First-principles data

crystal & symmetry & method & remark & effective mass of electrons [m₀] \\
\hline
ditellurium bromide (Te2Br) & No. 8 & r2SCAN+rVV10 & - & 0.86 \\
B5N4P & No. 82 & DFT-PBEsol & doubtful & 0.36 \\
BaGeSiS4 & P21/m & r2SCAN+rVV10 & - & 0.95 \\
tantalum dioxide bromide (TaO2Br) & No. 63 & r2SCAN+rVV10 & - & 0.50 \\
LuCuOS & No. 67 & DFT-r2SCAN & - & 0.61 \\
NOClF4 & No. 108 & r2SCAN+rVV10 & - & 3.20 \\
Co5(TeO3)4Cl2 & No. 15 & r2SCAN+U+rVV10 & - & 14.00 \\
YSc2In2N5 & R3m & DFT-PBEsol & - & 0.35 \\
Ga3BN4 & Cm & DFT-r2SCAN & - & 0.28 \\
LaGaOSeS & P21/m & HSE12s+SOC & - & 0.52 \\
GaSbI & No. 12 & r2SCAN+rVV10 & - & 0.33 \\
ordered AlP0.4As0.4Sb0.2 & No. 119 & DFT-r2SCAN & - & 0.37 \\